TlV5Se8 (thallium vanadium selenide) (No. 8); r2SCAN with spin–orbit coupling; μ₀M_spin: 0.39 T
Fe8Ge (iron germanide) (No. 139); r2SCAN with spin–orbit coupling; μ₀M_spin: 2.27 T
intermetallic CrZn4 (No. 87); r2SCAN with spin–orbit coupling; μ₀M_spin: 0.61 T
intermetallic Ta2Co3Ni2 (No. 12); r2SCAN with spin–orbit coupling; μ₀M_spin: 0.39 T
Hg2MnF8 (mercury manganese fluoride) (No. 12); r2SCAN with spin–orbit coupling; μ₀M_spin: 0.24 T
TlTi2Br6 (thallium titanium bromide) (No. 12); r2SCAN with spin–orbit coupling; μ₀M_spin: 0.12 T
LuCrOS2 (No. 12); r2SCAN with spin–orbit coupling; μ₀M_spin: 0.46 T
intermetallic Ni6ZnAl (No. 187); r2SCAN with spin–orbit coupling; μ₀M_spin: 0.33 T
Cu2F3 (copper fluoride) (No. 2); r2SCAN with spin–orbit coupling; μ₀M_spin: 0.19 T
NbCrSi (P-62m); r2SCAN with spin–orbit coupling; μ₀M_spin: 0.58 T
intermetallic Pd4Pt5 (No. 71); r2SCAN with spin–orbit coupling; μ₀M_spin: 0.24 T
TiCoPt6 (P4/mmm); r2SCAN with spin–orbit coupling; μ₀M_spin: 0.31 T